Calculated properties

[DFT-r2SCAN] Ca₃Ni₄Cu₄ [I4̄3m, cubic]: plasmonic quality −ε1/ε2 at 633 nm = 0.40, sunlight absorbed by an opaque piece = 36 %, daylight through a 10 nm film = 30 %, mean interband ε2 from 800 to 2500 nm = 54
[DFT-r2SCAN] CaLaIn [P63/mmc]: plasmonic quality −ε1/ε2 at 633 nm = 0.07, sunlight absorbed by an opaque piece = 45 %, daylight through a 10 nm film = 25 %, width of hyperbolic range = 0.00 eV, mean interband ε2 from 800 to 2500 nm = 28